Simulation summary

| crystal | space group | theory | remark | result |
|---|---|---|---|---|
| CuScTe2 | I-42d, no. 122 | GGA-PBEsol | - | unit cell volume 469.8 Å³; number of atoms in the cell 16; volume per atom 29.36 Å³ |
| Ge2SSe | R-3m, no. 166 | GGA-PBEsol | - | unit cell volume (hexagonal axes) 242.1 Å³; number of atoms in the cell 12 |
| AgH4AsO4 | P2/m | SevenNet-l3i5+D3(BJ) (machine-learned potential) | doubtful: it relaxed to a cell whose proportions differ from the given one's by over 8% | unit cell volume 95.11 Å³; number of formula units Z 1 |
| LuPtAu | F-43m, no. 216 | GGA-PBE | - | unit cell volume (Z = 4) 273.6 Å³ |
| Ga5Al2As4Sb3 | R3m, no. 160 | SevenNet-l3i5 (machine-learned potential) | - | unit cell volume (hexagonal axes, 42 atoms) 1101 Å³ |
| NaSr4Ni4PtCu2 | P-3m1, no. 164 | r²SCAN+rVV10 | - | unit cell volume 298.3 Å³; number of atoms in the cell 12; volume per atom 24.86 Å³ |
| Ti6Al2PN | C2/m | r²SCAN | - | unit cell volume (Z = 2) 305.2 Å³ |
| ScTiCu4 | P4/mmm, no. 123 | SOGGA | - | unit cell volume 81.81 Å³; number of formula units Z 1 |